Hg4ZnS2Se3 (Imm2, no. 44) by r2SCAN+SOC → volume of the conventional unit cell 526.4 Å³, number of formula units Z 2, volume per atom 26.32 Å³
YC (Cmcm, no. 63) by r2SCAN+SOC → unit cell volume (Z = 4) 129.5 Å³
TaTi3C4 (Cmmm, no. 65) by HSE06 hybrid DFT → cell volume V (16 atoms) 164.0 Å³
Rb2CP2 (C2/m, no. 12) by r2SCAN meta-GGA → cell volume 329.2 Å³, number of formula units Z 2
GaAlAs2 (Ima2, no. 46) by MACE-MPA-0 (machine-learned potential) → unit cell volume 753.2 Å³, number of formula units Z 8, volume per atom 23.54 Å³
LiTiRuSb (F-43m) by DFT-LDA → unit cell volume 232.4 Å³, number of atoms in the cell 16
Ta2MoC3 (Immm, no. 71) by r2SCAN meta-GGA → unit-cell volume 130.6 Å³, number of formula units Z 2
antifluorite Mg2Sn (Fm-3m, no. 225) by r2SCAN meta-GGA → cell volume V 307.8 Å³, number of atoms in the cell 12, volume per atom 25.65 Å³
WC-type ZrSe (P-6m2) by PET-OMAD-S (machine-learned potential) → volume of the unit cell 38.86 Å³, number of formula units Z 1
delafossite YCuO2 (R-3m) by DFT-LDA → unit cell volume (hexagonal axes, Z = 3) 176.2 Å³
PbZnS2 (P-4m2, no. 115) by DFT (PBEsol) → unit-cell volume (4 atoms) 103.4 Å³
BaLiAs (Cmcm, no. 63) by DFT (PBEsol) → unit cell volume (12 atoms) 368.0 Å³, volume per atom 30.67 Å³
BaSr2Mg2As4 (C2/m, no. 12) by PET-OMat-S (machine-learned potential) → unit cell volume (18 atoms) 508.6 Å³
Sc3Fe7B2 (R-3m, no. 166) by r2SCAN meta-GGA → volume of the conventional unit cell (hexagonal axes) 457.2 Å³, number of formula units Z 3, volume per atom 12.70 Å³
antifluorite Li2O by PET-OMat-S (machine-learned potential) → unit cell volume (12 atoms) 99.05 Å³, volume per atom 8.254 Å³
Sc2IrCoGa4 (Amm2, no. 38) by r2SCAN meta-GGA → unit cell volume 256.8 Å³, number of atoms in the cell 16